Task: estimate the r2SCAN result for Pd3AgGa2 (P4/mmm).
Answer: free-carrier plasma energy without interband screening 6.73 eV, smallest eigenvalue of the unscreened plasma frequency tensor 6.49 eV, ħω of the lowest plasmon 11.73 eV, localised surface plasmon Q factor (−ε1/ε2) for 633 nm light 0.72, total solar absorptance of an opaque surface 32 % and luminous transmittance of a 10 nm thick film 37 %

Q: What does r2SCAN give for LuIrSi (No. 62)?
A: The free-carrier plasma energy without interband screening is 2.48 eV, the smallest eigenvalue of the unscreened plasma frequency tensor is 1.96 eV, the ħω of the lowest plasmon is 19.09 eV, the total solar absorptance of an opaque surface is 54 %, the luminous transmittance of a 10 nm thick film is 31 % and the width of the hyperbolic region is 0.00 eV.

Task: estimate the r2SCAN result for Ti2NiB2 (No. 127).
Answer: free-carrier plasma energy without interband screening 2.75 eV, smallest eigenvalue of the unscreened plasma frequency tensor 2.42 eV, ħω of the lowest plasmon 19.85 eV, total solar absorptance of an opaque surface 46 %, luminous transmittance of a 10 nm thick film 17 % and width of the hyperbolic region 0.00 eV

Task: estimate the r²SCAN+rVV10 result for BiAlS (No. 12).
Answer: free-carrier plasma energy without interband screening 3.90 eV, smallest eigenvalue of the unscreened plasma frequency tensor 0.17 eV, ħω of the lowest plasmon 2.80 eV, interband absorption edge 0.68 eV, extent of the optically clear region above the plasmon energy 0.24 eV and total solar absorptance of an opaque surface 54 %

Q: What does r2SCAN give for V4AlGeC2 (No. 187)?
A: The free-carrier plasma energy without interband screening is 3.80 eV, the smallest eigenvalue of the unscreened plasma frequency tensor is 1.66 eV, the ħω of the lowest plasmon is 19.19 eV, the total solar absorptance of an opaque surface is 46 %, the luminous transmittance of a 10 nm thick film is 26 % and the width of the hyperbolic region is 0.00 eV.

Task: estimate the r2SCAN result for Pd6Cu5Zn (Cmmm).
Answer: free-carrier plasma energy without interband screening 5.73 eV, smallest eigenvalue of the unscreened plasma frequency tensor 5.65 eV, localised surface plasmon Q factor (−ε1/ε2) for 633 nm light 0.40, total solar absorptance of an opaque surface 37 %, luminous transmittance of a 10 nm thick film 24 % and width of the hyperbolic region 0.00 eV

Q: What does r2SCAN give for SrRuIrGa2 (No. 119)?
A: The free-carrier plasma energy without interband screening is 3.67 eV, the smallest eigenvalue of the unscreened plasma frequency tensor is 2.37 eV, the ħω of the lowest plasmon is 13.06 eV, the localised surface plasmon Q factor (−ε1/ε2) for 633 nm light is 0.14, the total solar absorptance of an opaque surface is 43 % and the luminous transmittance of a 10 nm thick film is 34 %.

Q: What does r²SCAN+rVV10 give for La6IrP2S3 (No. 12)?
A: The free-carrier plasma energy without interband screening is 2.17 eV, the smallest eigenvalue of the unscreened plasma frequency tensor is 1.46 eV, the ħω of the lowest plasmon is 12.02 eV, the total solar absorptance of an opaque surface is 63 %, the luminous transmittance of a 10 nm thick film is 58 % and the width of the hyperbolic region is 0.00 eV.

Task: estimate the r2SCAN result for YMnNiSi2 (No. 119).
Answer: free-carrier plasma energy without interband screening 3.98 eV, smallest eigenvalue of the unscreened plasma frequency tensor 3.55 eV, ħω of the lowest plasmon 16.59 eV, total solar absorptance of an opaque surface 50 %, luminous transmittance of a 10 nm thick film 28 % and width of the hyperbolic region 0.00 eV

Q: What does r2SCAN give for Mg2Rh3In (No. 65)?
A: The free-carrier plasma energy without interband screening is 5.88 eV, the smallest eigenvalue of the unscreened plasma frequency tensor is 5.69 eV, the ħω of the lowest plasmon is 15.21 eV, the localised surface plasmon Q factor (−ε1/ε2) for 633 nm light is 0.25, the total solar absorptance of an opaque surface is 38 % and the luminous transmittance of a 10 nm thick film is 30 %.

Task: estimate the r2SCAN result for Pd5CuZn4 (No. 123).
Answer: free-carrier plasma energy without interband screening 6.34 eV, smallest eigenvalue of the unscreened plasma frequency tensor 5.41 eV, localised surface plasmon Q factor (−ε1/ε2) for 633 nm light 0.67, total solar absorptance of an opaque surface 33 %, luminous transmittance of a 10 nm thick film 35 % and width of the hyperbolic region 0.00 eV

Task: estimate the r2SCAN result for V3AuN (No. 221).
Answer: free-carrier plasma energy without interband screening 3.00 eV, ħω of the lowest plasmon 11.91 eV, total solar absorptance of an opaque surface 45 %, luminous transmittance of a 10 nm thick film 18 % and average interband ε₂ between 800 and 2500 nm 30

Task: estimate the r2SCAN result for CaPt2In (No. 194).
Answer: free-carrier plasma energy without interband screening 5.01 eV, smallest eigenvalue of the unscreened plasma frequency tensor 4.18 eV, ħω of the lowest plasmon 11.35 eV, localised surface plasmon Q factor (−ε1/ε2) for 633 nm light 0.41, total solar absorptance of an opaque surface 35 % and luminous transmittance of a 10 nm thick film 34 %

Task: estimate the r2SCAN result for Zr5Nb2 (No. 139).
Answer: free-carrier plasma energy without interband screening 5.19 eV, smallest eigenvalue of the unscreened plasma frequency tensor 3.63 eV, ħω of the lowest plasmon 17.79 eV, localised surface plasmon Q factor (−ε1/ε2) for 633 nm light 0.38, total solar absorptance of an opaque surface 34 % and luminous transmittance of a 10 nm thick film 27 %

Task: estimate the r2SCAN result for PrPtSn (Pnma).
Answer: free-carrier plasma energy without interband screening 3.42 eV, smallest eigenvalue of the unscreened plasma frequency tensor 2.83 eV, ħω of the lowest plasmon 13.46 eV, total solar absorptance of an opaque surface 49 %, luminous transmittance of a 10 nm thick film 35 % and width of the hyperbolic region 0.00 eV

Task: estimate the r2SCAN result for Ti4GeN2S (P-6m2).
Answer: free-carrier plasma energy without interband screening 4.51 eV, smallest eigenvalue of the unscreened plasma frequency tensor 2.79 eV, ħω of the lowest plasmon 16.51 eV, localised surface plasmon Q factor (−ε1/ε2) for 633 nm light 0.20, total solar absorptance of an opaque surface 40 % and luminous transmittance of a 10 nm thick film 26 %

Q: What does r2SCAN give for HfTiAs2 (No. 164)?
A: The free-carrier plasma energy without interband screening is 2.74 eV, the smallest eigenvalue of the unscreened plasma frequency tensor is 2.06 eV, the ħω of the lowest plasmon is 19.23 eV, the total solar absorptance of an opaque surface is 46 %, the luminous transmittance of a 10 nm thick film is 31 % and the width of the hyperbolic region is 0.00 eV.

Q: What does r2SCAN give for Nb11W5 (No. 221)?
A: The free-carrier plasma energy without interband screening is 7.81 eV, the ħω of the lowest plasmon is 11.82 eV, the localised surface plasmon Q factor (−ε1/ε2) for 633 nm light is 0.13, the total solar absorptance of an opaque surface is 32 %, the luminous transmittance of a 10 nm thick film is 20 % and the average interband ε₂ between 800 and 2500 nm is 18.

Task: estimate the r2SCAN result for Zr3PtAu2Al3 (P-62m).
Answer: free-carrier plasma energy without interband screening 2.44 eV, smallest eigenvalue of the unscreened plasma frequency tensor 2.01 eV, ħω of the lowest plasmon 15.40 eV, total solar absorptance of an opaque surface 46 %, luminous transmittance of a 10 nm thick film 22 % and width of the hyperbolic region 0.00 eV

Q: What does r²SCAN+rVV10 give for La4ZrAs5 (No. 79)?
A: The free-carrier plasma energy without interband screening is 2.79 eV, the smallest eigenvalue of the unscreened plasma frequency tensor is 2.73 eV, the ħω of the lowest plasmon is 0.85 eV, the extent of the optically clear region above the plasmon energy is 0.00 eV, the total solar absorptance of an opaque surface is 62 % and the luminous transmittance of a 10 nm thick film is 37 %.

Q: What does r2SCAN give for Pt7Ag5 (Pmm2)?
A: The free-carrier plasma energy without interband screening is 4.70 eV, the smallest eigenvalue of the unscreened plasma frequency tensor is 3.61 eV, the ħω of the lowest plasmon is 23.52 eV, the localised surface plasmon Q factor (−ε1/ε2) for 633 nm light is 0.77, the total solar absorptance of an opaque surface is 28 % and the luminous transmittance of a 10 nm thick film is 25 %.

Task: estimate the r2SCAN result for YPd2ZnGa2 (P-3m1).
Answer: free-carrier plasma energy without interband screening 5.49 eV, smallest eigenvalue of the unscreened plasma frequency tensor 4.34 eV, ħω of the lowest plasmon 13.99 eV, localised surface plasmon Q factor (−ε1/ε2) for 633 nm light 0.74, total solar absorptance of an opaque surface 34 % and luminous transmittance of a 10 nm thick film 37 %

Q: What does r2SCAN give for Ca3Ni4Ga4 (No. 217)?
A: The free-carrier plasma energy without interband screening is 2.87 eV, the ħω of the lowest plasmon is 13.24 eV, the localised surface plasmon Q factor (−ε1/ε2) for 633 nm light is 0.13, the total solar absorptance of an opaque surface is 41 %, the luminous transmittance of a 10 nm thick film is 33 % and the average interband ε₂ between 800 and 2500 nm is 46.

Task: estimate the r2SCAN result for Co3Al4 (No. 166).
Answer: free-carrier plasma energy without interband screening 5.25 eV, smallest eigenvalue of the unscreened plasma frequency tensor 4.61 eV, ħω of the lowest plasmon 19.00 eV, total solar absorptance of an opaque surface 50 %, luminous transmittance of a 10 nm thick film 25 % and width of the hyperbolic region 0.00 eV